Calculated properties

ordered HfGe0.5Si0.5 (space group Amm2) | r²SCAN | G 86.5 GPa | tensile modulus 218 GPa | Poisson's ratio ν 0.26 | density 10.9 g/cm3 | bulk modulus (K) 150 GPa | elastic anisotropy index Aᵁ 0.89